Calculated properties

triclinic Li₄Ta₇PoO₂₂ (P1, No. 1) by r2SCANh -> cell volume V (Z = 2) 831.6 Å³, volume per atom 12.23 Å³
cubic Pd₄Mg₃In₅ (P4̄3m, No. 215) by DFT-PBEsol -> cell volume V (Z = 1) 251.2 Å³
hexagonal Y₂AlN₃ (P6₃mc, No. 186) by DFT-PBE -> cell volume V (Z = 2) 190.5 Å³
trigonal AlSCl (P3m1, No. 156) by rVV10 -> cell volume V 70.49 Å³, number of formula units Z 1, volume per atom 23.50 Å³
rhombohedral In₃Al₂N₃As₂ (R3m, No. 160) by BLYP -> cell volume V (hexagonal axes) 582.2 Å³, number of formula units Z 3
anti-CdCl2-type Cs2O (R-3m) by r2SCAN+rVV10 -> cell volume V (hexagonal axes, Z = 3) 287.0 Å³
tetragonal WCo₃ (P4/mmm, No. 123) by vdW-DF2 -> cell volume V 103.2 Å³, number of atoms in the cell 8, volume per atom 12.90 Å³
CaIrO3 (Cmcm) by PET-OMat-S (machine-learned potential) -> cell volume V 232.7 Å³, number of atoms in the cell 20
tetragonal PbP (P4/mmm, No. 123) by r2SCAN+D3(BJ) -> cell volume V 49.02 Å³, number of atoms in the cell 2, volume per atom 24.51 Å³
tetragonal ordered GaP₀.₆As₀.₄ (I4̄m2, No. 119) by GFN1-xTB (tight binding) -> cell volume V (20 atoms) 460.8 Å³
rhombohedral Nd₂TeSe (R3m, No. 160) by r2SCAN+rVV10 -> cell volume V (hexagonal axes) 348.1 Å³, number of formula units Z 3
orthorhombic SrPdNiAl₅ (Imm2, No. 44) by PET-OMat-S (machine-learned potential) -> cell volume V (16 atoms) 295.1 Å³